Within HSE06 hybrid DFT, the (101) surface plane of TiGeO4 (No. 119) (outermost layer O, subsurface Ge, from the bulk band edges) is found to have a valence band maximum below the vacuum level of 8.55 eV.
KYCu2B2S6 (P-3) was studied in HSE06 hybrid DFT, where its volume equals 23.3 Å³/atom.